HSE06, of the electrons alone, at long wavelengths predicts that BaB2O4 (space group R3c) has an index of refraction (n) of 1.607 and a double refraction of 0.117. In the lab, it shows a refractive index of 1.67 (single crystal) and a size of the birefringence of 0.1126 (β, single crystal).
PBEsol, of the electrons alone, at long wavelengths predicts that α-GaPO4 has an index of refraction (n) of 1.661 and a double refraction of 0.021. Experiment gives it a refractive index of 1.603 (quartz type, at 589 nm).
r²SCAN, of the electrons alone, at long wavelengths gives Na2O2 (space group P-62m) an index of refraction (n) of 1.536 and a double refraction of 0.162.
r²SCAN, of the electrons alone, at long wavelengths gives BaZrN2 (space group P4/nmm) an index of refraction (n) of 2.603 and a double refraction of 0.046.
r²SCAN, of the electrons alone predicts that YAgS2 (space group I41md) has an index of refraction (n) of 2.615 and a double refraction of 0.125.
r²SCAN, of the electrons alone, at long wavelengths predicts that LiSr2CuP2 (space group Pmmn) has an index of refraction (n) of 2.920 and a double refraction of 0.195.
r²SCAN, of the electrons alone, at long wavelengths predicts that calciotantite (CaTa4O11) has an index of refraction (n) of 2.177 and a double refraction of 0.057.
r²SCAN, of the electrons alone, at long wavelengths predicts that CoSiP3 (space group P2_1) has an index of refraction (n) of 4.588 and a double refraction of 0.223.
r²SCAN, of the electrons alone, at long wavelengths gives B1 NaF an index of refraction (n) of 1.347 and a double refraction of 0.000. When it is measured, the refractive index is 1.3258 (NaCl structure, at 589 nm, 298 K).
r²SCAN, of the electrons alone gives HgV2O6 (space group C2/m) an index of refraction (n) of 2.233 and a double refraction of 0.235.
r²SCAN, of the electrons alone, at long wavelengths predicts that Sr3O(O2)2 (space group I4/mmm) has an index of refraction (n) of 1.811 and a double refraction of 0.099.
r²SCAN, of the electrons alone predicts that NbO2(OCN) (space group P2_1) has an index of refraction (n) of 1.929 and a double refraction of 0.265.
r²SCAN, of the electrons alone, at long wavelengths gives Ca3GaN3 (space group Imm2) an index of refraction (n) of 2.369 and a double refraction of 0.208.
r²SCAN, of the electrons alone, at long wavelengths gives NaBF4 (space group Pnma) an index of refraction (n) of 1.335 and a double refraction of 0.007. As measured, NaBF4 (ferruccite) has a refractive index of 1.3012 (at 589 nm, orthorhombic).
r²SCAN, of the electrons alone, at long wavelengths predicts that Li3InP2 (space group I-42d) has an index of refraction (n) of 2.739 and a double refraction of 0.092.
r²SCAN, of the electrons alone, at long wavelengths predicts that K2SnF6 (space group P31c) has an index of refraction (n) of 1.410 and a double refraction of 0.013.